At the PBEsol+DMFT level, the (100) surface plane of Pr₂CuO₄ (praseodymium cuprate) in I4/mmm, no. 139 (5.9 Å thick film) shows a Sommerfeld parameter γ of 10.997 mJ/(mol K²).
According to r2SCAN+rVV10, RuBr₃F in P2/c, no. 13 has an energy above hull (E_hull) of 117 meV per atom, a cohesive energy per atom of 3.06 eV/atom, a DOS at the Fermi level of 0.35 per eV per atom, a band value of the electronic specific heat coefficient of 4.10 mJ/(mol K²) and a ρ_calc of 4.07 g/cc.
According to DFT-r2SCAN, EuNiIO₆ in P312, no. 149 has an energy above hull (E_hull) of 0.0 meV per atom, a cohesive energy per atom of 4.21 eV/atom, a DOS at the Fermi level of 0.35 per eV per atom, a band value of the electronic specific heat coefficient of 7.38 mJ/(mol K²), a ρ_calc of 6.25 g/cc and an energy of formation including the spin-orbit interaction of -1.412 eV/atom.
At the r2SCAN+rVV10 level, KCeS2 in R-3m shows a S_vib(50 K) of 13.2 J/(mol K), a S_vib(100 K) of 45.6 J/(mol K), a S_vib(200 K) of 100.0 J/(mol K), a S_vib(298 K) of 136.8 J/(mol K), a S_vib(600 K) of 204.4 J/(mol K) and a S_vib(1000 K) of 254.8 J/(mol K).